Within MS-B86bl, In4IrRh (P4/mmm) is found to have an average volume per atom of 21 Å³ per atom.